Simulation summary

| formula | symmetry | functional | result |
|---|---|---|---|
| C24H32CuN4O6 | P-1, triclinic | r2SCAN+rVV10 | DOS effective mass m_d* of the conduction band 8.9 m0; conduction-band effective DOS at 300 K 6.6e+20 cm⁻³; splitting between the lowest CB and the next like-spin CB 1.57 eV; energy of the opposite-spin conduction band minimum above the CBM 1.58 eV; m_h 22 m0; hole DOS effective mass 7.4 m0 |
| CdNa2S2Se2Sn | C2, monoclinic | r2SCAN+rVV10 | DOS effective mass m_d* of the conduction band 0.34 m0; conduction-band effective DOS at 300 K 5.1e+18 cm⁻³; energy separation to the next conduction band 0.91 eV; m_h 1.5 m0; hole DOS effective mass 3.9 m0; 300 K effective density of valence-band states N_V 1.9e+20 cm⁻³ |
| InNb4Te8 | Imm2 | r2SCAN+rVV10 | DOS effective mass m_d* of the conduction band 0.80 m0; conduction-band effective DOS at 300 K 1.8e+19 cm⁻³; splitting between the lowest CB and the next like-spin CB 0.35 eV; energy of the opposite-spin conduction band minimum above the CBM 0.12 eV; m_h 2.6 m0; hole DOS effective mass 2.7 m0 |
| Ra2AmS6 | P42/nmc | r2SCAN+rVV10 | DOS effective mass m_d* of the conduction band 7.5 m0; conduction-band effective DOS at 300 K 5.1e+20 cm⁻³; splitting between the lowest CB and the next like-spin CB 0.00 eV; energy of the opposite-spin conduction band minimum above the CBM 1.37 eV; m_h 1.2 m0; hole DOS effective mass 2.6 m0 |
| CuMgSi4O10 | P4/ncc | r²SCAN | DOS effective mass m_d* of the conduction band 20 m0; conduction-band effective DOS at 300 K 2.3e+21 cm⁻³; splitting between the lowest CB and the next like-spin CB 0.00 eV; energy of the opposite-spin conduction band minimum above the CBM 2.26 eV; m_h 6.2 m0; hole DOS effective mass 3.8 m0 |
| Ni3OF5 | P1 | r2SCAN+U | DOS effective mass m_d* of the conduction band 26 m0; conduction-band effective DOS at 300 K 3.4e+21 cm⁻³; splitting between the lowest CB and the next like-spin CB 0.06 eV; m_h 10 m0; hole DOS effective mass 8.5 m0; 300 K effective density of valence-band states N_V 6.3e+20 cm⁻³ |
| C28H34N8O4Se2 | P-1, triclinic | r2SCAN+rVV10 | DOS effective mass m_d* of the conduction band 8.7 m0; conduction-band effective DOS at 300 K 6.4e+20 cm⁻³; energy separation to the next conduction band 0.00 eV; m_h 7.4 m0; hole DOS effective mass 6.1 m0; 300 K effective density of valence-band states N_V 3.8e+20 cm⁻³ |
| Gd2O2(SeO4) | I-42m | r²SCAN | DOS effective mass m_d* of the conduction band 0.73 m0; conduction-band effective DOS at 300 K 1.6e+19 cm⁻³; splitting between the lowest CB and the next like-spin CB 0.47 eV; m_h 2.4 m0; hole DOS effective mass 9.7 m0; 300 K effective density of valence-band states N_V 7.5e+20 cm⁻³ |
| sodium zinc manganese oxide (Na4ZnMnO6) | C2, monoclinic | r2SCAN+U | DOS effective mass m_d* of the conduction band 5.5 m0; conduction-band effective DOS at 300 K 3.2e+20 cm⁻³; splitting between the lowest CB and the next like-spin CB 0.09 eV; energy of the opposite-spin conduction band minimum above the CBM 2.53 eV; m_h 2.9 m0; hole DOS effective mass 3.5 m0 |
| sodium tungsten hydride (Na3WH8) | I-42m, tetragonal | r²SCAN | DOS effective mass m_d* of the conduction band 7.4 m0; conduction-band effective DOS at 300 K 5e+20 cm⁻³; splitting between the lowest CB and the next like-spin CB 1.93 eV; m_h 11 m0; hole DOS effective mass 8.8 m0; 300 K effective density of valence-band states N_V 6.6e+20 cm⁻³ |
| NaYCo2F8 | Cmmm | r2SCAN+U | DOS effective mass m_d* of the conduction band 32 m0; conduction-band effective DOS at 300 K 4.5e+21 cm⁻³; splitting between the lowest CB and the next like-spin CB 0.12 eV; hole DOS effective mass 22 m0; 300 K effective density of valence-band states N_V 2.7e+21 cm⁻³; energy separation to the next valence band of the same spin 0.16 eV |
| Al3Li3O8Si | R-3m, rhombohedral | r²SCAN | DOS effective mass m_d* of the conduction band 0.48 m0; conduction-band effective DOS at 300 K 8.5e+18 cm⁻³; energy separation to the next conduction band 2.03 eV; m_h 2.2 m0; hole DOS effective mass 8.8 m0; 300 K effective density of valence-band states N_V 6.6e+20 cm⁻³ |